orthorhombic TiAgAl (Cmcm) by r²SCAN => avg. Bader charge (Ti) 0.92 e, avg. Bader charge (Ag) -0.90 e, avg. Bader charge (Al) -0.02 e
orthorhombic VIr₂Al₈ (Immm) by r²SCAN => avg. Bader charge (V) -0.13 e, avg. Bader charge (Ir) -5.10 e, avg. Bader charge (Al) 1.29 e
cubic Rb₂LiVF₆ (Fm3̄m) by r2SCAN+U => avg. Bader charge (Rb) 0.90 e, avg. Bader charge (Li) 0.93 e, avg. Bader charge (V) 2.10 e, avg. Bader charge (F) -0.81 e
CuNiSbS3 (P212121) by r²SCAN => avg. Bader charge (Cu) 0.56 e, avg. Bader charge (Ni) 0.53 e, avg. Bader charge (Sb) 1.15 e, avg. Bader charge (S) -0.75 e
monoclinic In₂WO₆ (P2/c) by r²SCAN => avg. Bader charge (In) 2.04 e, avg. Bader charge (W) 3.13 e, avg. Bader charge (O) -1.20 e
triclinic C₂₄H₃₄N₂O₂Si₂ (P1̄) by r2SCAN+rVV10 => avg. Bader charge (N) -1.30 e, avg. Bader charge (H) 0.02 e, avg. Bader charge (Si) 3.02 e, avg. Bader charge (C) -0.06 e, avg. Bader charge (O) -1.40 e
orthorhombic InGa (Pmmn) by r²SCAN => avg. Bader charge (In) 0.12 e, avg. Bader charge (Ga) -0.12 e
Mg3Ti2TaN6 (C2/m) by r²SCAN => avg. Bader charge (Mg) 1.72 e, avg. Bader charge (Ti) 2.00 e, avg. Bader charge (Ta) 2.49 e, avg. Bader charge (N) -1.94 e